Simulation summary

revPBE predicts that hexagonal La5Pb3 (P6_3/mcm, hexagonal) has a unit cell volume (16 atoms) of 587.3 Å³.
DFT-r2SCAN predicts that monoclinic ordered Mg0.25Zn0.75O (Cm, monoclinic) has a unit cell volume (16 atoms) of 188.9 Å³.
DFT-PBEsol predicts that Eu2O2Te (P-3m1) has a cell volume of 100.6 Å³, a number of formula units Z of 1 and a volume per atom of 20.12 Å³.
DFT-r2SCAN gives orthorhombic NiPbGe (Cmcm, orthorhombic) a cell volume (36 atoms) of 708.8 Å³.